Calculated properties

Sr₅Bi₂Te₂ (P2₁, monoclinic) was studied in r2SCAN+rVV10, where its total spin moment per formula unit equals 0.00 μB.

Within PBE+U, Pb₂CoReO₆ (I4/m, tetragonal) (remark: doubtful; another spin order may be lower) is found to have a total spin moment per formula unit of 2.07 μB.